Task: estimate the r²SCAN result for cobalt carbide (Co2C) (Pnnm).
Answer: unit-cell volume 53.50 Å³, number of atoms in the cell 6 and volume per atom 8.917 Å³

Q: What does r2SCAN+SOC give for platinum boride (PtB) (P-3m1)?
A: The cell volume V (Z = 2) is 46.33 Å³ and the volume per atom is 11.58 Å³.

Task: estimate the r²SCAN result for cesium gallium telluride (CsGaTe2) (I-42d).
Answer: cell volume (Z = 4) 641.9 Å³

Q: What does r2SCAN+D3(BJ) give for HfTi3CN3 (I4mm)?
A: The cell volume V is 162.2 Å³ and the number of atoms in the cell is 16.

Task: estimate the HSE06+D3 result for In3AgAs2S2 (P-4m2).
Answer: volume of the conventional unit cell 204.0 Å³ and number of atoms in the cell 8

Task: estimate the r²SCAN result for Pb2GeSn (R3m).
Answer: unit-cell volume (hexagonal axes) 419.8 Å³ and number of formula units Z 3

Task: estimate the rev-vdW-DF2 result for Ge2Al2S5 (P-3m1).
Answer: unit-cell volume (9 atoms) 171.1 Å³

Task: estimate the r²SCAN result for the V-W-Al compound V4W3Al (Im-3m).
Answer: unit cell volume 229.6 Å³ and number of atoms in the cell 16

Task: estimate the GGA-PBEsol result for scandium telluride (Sc2Te3) (R-3c).
Answer: cell volume (hexagonal axes, 30 atoms) 876.6 Å³

Task: estimate the GFN1-xTB (tight binding) result for AlB3N4 (Imm2) (remark: doubtful: it relaxed to a cell whose proportions differ from the given one's by over 8%).
Answer: unit cell volume (16 atoms) 184.8 Å³ and volume per atom 11.55 Å³

Task: estimate the r²SCAN result for ScBC (Cmcm).
Answer: volume of the conventional unit cell (12 atoms) 129.5 Å³

Task: estimate the r²SCAN result for SrZr3N4 (R-3m).
Answer: unit cell volume (hexagonal axes, 24 atoms) 317.3 Å³